First-principles data

Task: estimate the r2SCAN result for monoclinic Cr2TiTe4 in Cm.
Answer: energy above hull 22 meV/atom, cohesive energy 3.55 eV/atom, states at Fermi level 0.35 per eV per atom, unenhanced Sommerfeld coefficient 5.74 mJ/(mol K²), density 6.21 g/cm³ and formation energy with spin-orbit coupling -0.582 eV/atom

Q: What does r²SCAN+rVV10 give for monoclinic NiCoMnTe3 in P21/m?
A: The energy above hull is 78 meV/atom, the cohesive energy is 3.72 eV/atom, the states at Fermi level is 0.38 per eV per atom, the unenhanced Sommerfeld coefficient is 5.40 mJ/(mol K²), the density is 6.84 g/cm³ and the formation energy with spin-orbit coupling is -0.235 eV/atom.

Q: What does r2SCAN give for Tl3Cu2MgF9 in P4/mmm?
A: The energy above hull is 30 meV/atom, the cohesive energy is 3.84 eV/atom, the states at Fermi level is 0.11 per eV per atom, the unenhanced Sommerfeld coefficient is 4.1 mJ/(mol K²), the density is 7.59 g/cm³ and the formation energy with spin-orbit coupling is -2.227 eV/atom.

Task: estimate the r2SCAN result for tetragonal ZrNi4B4 in P42/nmc.
Answer: energy above hull 91 meV/atom, cohesive energy 5.91 eV/atom, states at Fermi level 0.47 per eV per atom, unenhanced Sommerfeld coefficient 9.90 mJ/(mol K²) and density 7.26 g/cm³

Q: What does r2SCAN give for rhombohedral Nb4C3 in R3m?
A: The energy above hull is 86 meV/atom, the cohesive energy is 7.53 eV/atom, the states at Fermi level is 0.36 per eV per atom, the unenhanced Sommerfeld coefficient is 6.02 mJ/(mol K²) and the density is 7.73 g/cm³.

Task: estimate the r²SCAN+rVV10 result for rhombohedral CdSnSbAs in R3m.
Answer: energy above hull 22 meV/atom, cohesive energy 2.76 eV/atom, states at Fermi level 0.018 per eV per atom, unenhanced Sommerfeld coefficient 0.16 mJ/(mol K²), density 5.71 g/cm³ and formation energy with spin-orbit coupling -0.095 eV/atom

Q: What does r2SCAN give for orthorhombic Ba3InAlSi2 in Imm2?
A: The energy above hull is 31 meV/atom, the cohesive energy is 3.55 eV/atom, the states at Fermi level is 0.39 per eV per atom, the unenhanced Sommerfeld coefficient is 6.51 mJ/(mol K²) and the density is 4.41 g/cm³.

Task: estimate the r2SCAN result for orthorhombic Pd3Au4Bi in Immm.
Answer: energy above hull 87 meV/atom, cohesive energy 3.60 eV/atom, states at Fermi level 0.45 per eV per atom, unenhanced Sommerfeld coefficient 8.56 mJ/(mol K²), density 15.42 g/cm³ and formation energy with spin-orbit coupling -0.037 eV/atom

Q: What does r2SCAN give for tetragonal NpIrAl4Si2 in P4/mmm?
A: The energy above hull is 0.0 meV/atom, the cohesive energy is 5.02 eV/atom, the states at Fermi level is 0.28 per eV per atom, the unenhanced Sommerfeld coefficient is 5.28 mJ/(mol K²), the density is 7.00 g/cm³ and the formation energy with spin-orbit coupling is -0.595 eV/atom.

Task: estimate the r2SCAN result for trigonal BiPdSnO6 in P-31c.
Answer: energy above hull 106 meV/atom, cohesive energy 4.04 eV/atom, states at Fermi level 0.39 per eV per atom, unenhanced Sommerfeld coefficient 8.19 mJ/(mol K²), density 7.74 g/cm³ and formation energy with spin-orbit coupling -1.018 eV/atom

Task: estimate the r2SCAN result for rhombohedral Gd2PtAl6Si4 in R-3m.
Answer: energy above hull 0.0 meV/atom, cohesive energy 4.72 eV/atom, states at Fermi level 0.23 per eV per atom, unenhanced Sommerfeld coefficient 6.9 mJ/(mol K²) and density 5.10 g/cm³

Task: estimate the r2SCAN result for monoclinic Zr2Cu2P3 in C2/m.
Answer: energy above hull 79 meV/atom, cohesive energy 5.11 eV/atom, states at Fermi level 0.34 per eV per atom, unenhanced Sommerfeld coefficient 5.67 mJ/(mol K²) and density 6.01 g/cm³